When indium fluoride (InF$_3$) in R$\bar{3}$m, No. 166 is calculated with GGA-PBEsol, the volume of the conventional unit cell (hexagonal axes, Z = 3) is 213.7 Å³. We ran PET-OMat-S (machine-learned potential) on orthorhombic NiGe in Pnma and found that its cell volume is 109.1 Å³ and its number of atoms in the cell is 8. We ran r2SCAN+rVV10 on erbium silver selenide (ErAgSe$_2$) in P2$_1$2$_1$2$_1$, No. 19 and found that its volume of the conventional unit cell is 381.6 Å³ and its number of atoms in the cell is 16. When indium aluminum oxide (InAlO$_3$) in Pm$\bar{3}$m, No. 221 is calculated with r2SCAN meta-GGA, the unit-cell volume (5 atoms) is 49.25 Å³. We ran GGA-PBEsol on SrCuFeCoF8 in Cmm2 and found that its volume of the conventional unit cell is 320.3 Å³ and its number of formula units Z is 2. When CSi in Pmma, No. 51 is calculated with r2SCAN meta-GGA, the cell volume is 42.55 Å³ and the number of atoms in the cell is 4. We ran GGA-PBE on aluminum gallium phosphide (Al$_3$GaP$_4$) in P$\bar{4}$3m, No. 215 and found that its conventional cell volume is 167.0 Å³ and its number of atoms in the cell is 8. We ran GGA-PBEsol on intermetallic BaSrAu$_4$ in Immm, No. 71 and found that its unit cell volume (12 atoms) is 310.5 Å³. When C$_{21}$H$_{14}$IN in P$\bar{1}$, No. 2 is calculated with r2SCAN+rVV10, the volume of the unit cell (Z = 2) is 788.8 Å³. We ran PET-OMAD-S (machine-learned potential) on AlBNP in P3m1, No. 156 and found that its conventional cell volume (4 atoms) is 45.66 Å³ and its volume per atom is 11.41 Å³. When potassium silver zinc chloride (KAg$_3$Zn$_2$Cl$_8$) in Pmn2$_1$, No. 31 is calculated with r2SCAN meta-GGA, the unit cell volume (Z = 2) is 737.2 Å³. When Fr2KSbH2F4 in I4/mmm is calculated with HSE06 hybrid DFT, the cell volume V is 447.9 Å³ and the number of atoms in the cell is 20.